r2SCAN+U predicts that CrMnO3 in R3, no. 146 has a total magnetic moment per formula unit of 2.0 μB. r2SCAN+rVV10 predicts that MnCdTe2 in R3m, no. 160 has a magnetic moment of 0.00 μB per formula unit. DFT-HSE06 gives 2H-GeSi a total spin moment of 0.00 μB per formula unit. r2SCAN+rVV10 predicts that Hf2InGeTe2 in P-4m2, no. 115 has a net magnetic moment of 0.00 μB per formula unit. HSE06+D3 gives MnBrCl in P3m1, no. 156 a magnetic moment per formula unit of 0.00 μB. DFT-r2SCAN predicts that Cu4EuAs2 in R-3m, no. 166 has a total magnetic moment per formula unit of 6.87 μB. vdW-DF-cx gives Ca5Ir3S4O8 in Amm2 a total magnetic moment per formula unit of 0.48 μB. TM predicts that Ni2Cu3Pt3Al2 in Pm (remark: another spin order may be lower) has a magnetic moment of 1.18 μB per formula unit. PBE+U predicts that Mn7Sr2F18 in P-1, no. 2 (remark: another spin order may be lower) has a net moment per formula unit of 5.00 μB. DFT-PBEsol gives SrCaScIrO6 in F-43m a total magnetic moment per formula unit of 0.12 μB. DFT-r2SCAN gives ULi3O4 in I4/mmm, no. 139 (remark: other calculations of this phase find no net moment) a magnetic moment of 1.00 μB per formula unit. optB88-vdW predicts that monoclinic CrCl3 has a net magnetic moment of 3.0 μB per formula unit. MS-PBEl predicts that U2Pt2In in P4/mbm (remark: not the ground state) has a net moment per formula unit of 3.59 μB. DFT-r2SCAN predicts that BeCu4Sc in R3m, no. 160 has a net magnetic moment of 0.00 μB/formula unit. DFT-r2SCAN predicts that Hf2Pd in I4/mmm has a magnetic moment of 0.00 μB per formula unit. DFT-r2SCAN predicts that LiNbO3-type TiMgO3 has a total magnetic moment of 0.00 μB/formula unit. DFT-r2SCAN predicts that CaSnSe2 in R-3m has a total magnetic moment per formula unit of 0.00 μB. DFT-r2SCAN gives Ti7Gd8O24 in P-1, no. 2 a net moment per formula unit of 52.00 μB. PBEsol+SOC gives Al2Co5La in I4/mmm, no. 139 (remark: another spin order may be lower) a magnetic moment of 2.45 μB/formula unit. DFT-r2SCAN gives IrRuSrO6 in P312, no. 149 (remark: doubtful; other calculations of this phase find no net moment) a net magnetisation of 1.00 μB per formula unit. r2SCAN+U gives RhFeCuO4 in P4_122, no. 91 a magnetic moment of 4.00 μB per formula unit. r2SCAN+rVV10 predicts that ErRbSbF7 in Cmcm, no. 63 (remark: 4f moments left out) has a magnetic moment per formula unit of 0.00 μB. HSE12s gives TaCrAlC in P-6m2 (remark: another spin order may be lower) a magnetic moment of 2.39 μB/formula unit. DFT-r2SCAN predicts that AuSc2N in R-3m, no. 166 (remark: the magnetic order is undecided) has a total spin moment of 0.3 μB per formula unit.